DFT results

r²SCAN+U predicts that triclinic CuNi2CrO6 (P1) (remark: the magnetic order is undecided) has a magnetic moment of 2.28 μB/formula unit.
r²SCAN+rVV10 predicts that rhombohedral EuCO3 (R3m) has a net magnetic moment of 7.0 μB/formula unit.
AM05 predicts that orthorhombic EuF3 (Pnma) has a magnetic moment of 6.0 μB/formula unit.
r²SCAN gives triclinic BaSr6PbBe4Ti7O26 (P1) a magnetic moment of 0.00 μB/formula unit.
r²SCAN+rVV10 predicts that cubic PtSbAs (P213) has a magnetic moment per formula unit of 0.00 μB.
HSE06 predicts that HgAs2O6 (P-31m) has a magnetic moment per formula unit of 0.00 μB.
r²SCAN predicts that orthorhombic Pd3InO6 (Cmmm) has a total spin moment of 0.00 μB/formula unit.
r²SCAN predicts that orthorhombic KCu2F6 (Ima2) has a total spin moment per formula unit of 0.01 μB.